DFT results

1. Y2RuAl (P4/mmm): r²SCAN average interband ε₂ between 800 and 2500 nm 16
2. Zr6PtC4 (Cmcm): r²SCAN average interband ε₂ between 800 and 2500 nm 36
3. RhIrPt (P4/nmm): r²SCAN average interband ε₂ between 800 and 2500 nm 82
4. La2YRh2 (P4/mbm): r²SCAN average interband ε₂ between 800 and 2500 nm 40
5. Ca3Au2Si4 (C2/m): r²SCAN average interband ε₂ between 800 and 2500 nm 16
6. ZrV2P (Cmcm): r²SCAN average interband ε₂ between 800 and 2500 nm 34
7. ordered Ta0.5Nb0.5Ge2 (C2/m): r²SCAN average interband ε₂ between 800 and 2500 nm 24
8. ZrNb2Ru3 (P4/mmm): r²SCAN average interband ε₂ between 800 and 2500 nm 33
9. Ca2Ir5B4 (Fmmm): r²SCAN average interband ε₂ between 800 and 2500 nm 17
10. Zr3NiIr2Zn3 (P-62m): r²SCAN average interband ε₂ between 800 and 2500 nm 45
11. TiCo4Al3 (I4/mmm): r²SCAN average interband ε₂ between 800 and 2500 nm 17
12. Sc8As3PS4 (R-3m): r²SCAN average interband ε₂ between 800 and 2500 nm 2.1
13. IrPt3Si4 (Pm): r²SCAN average interband ε₂ between 800 and 2500 nm 9.1
14. Sc4Mg3In (I4/mmm): r²SCAN average interband ε₂ between 800 and 2500 nm 26
15. YRhPt (Imma): r²SCAN average interband ε₂ between 800 and 2500 nm 41
16. Ti2Fe2Co2InGa (P-4m2): r²SCAN average interband ε₂ between 800 and 2500 nm 39